DFT results

* SrNiIn4 [Cmcm]: r2SCAN+rVV10 unit cell volume 553.2 Å³, number of formula units Z 4
* LiSc2NbN4 [Fmm2]: r2SCAN+D3(BJ) unit cell volume 344.6 Å³, number of atoms in the cell 32
* Au5Ag [P-62m]: r2SCAN unit cell volume 106.6 Å³, number of formula units Z 1
* SbSO [I4/mmm]: MACE-MPA-0 (machine-learned potential) unit cell volume 211.1 Å³, number of formula units Z 4
* LiCa3OsO6 [R-3c]: PBE unit cell volume (hexagonal axes) 816.4 Å³, number of atoms in the cell 66
* AgMn3Cr8S16 [R3m]: r2SCAN unit cell volume (hexagonal axes) 1558 Å³, number of formula units Z 3
* magnesium bromide [P-3m1]: r2SCANh unit cell volume 83.85 Å³, number of atoms in the cell 3
* MnSe [R-3m]: N12 unit cell volume (hexagonal axes) 107.0 Å³, number of formula units Z 3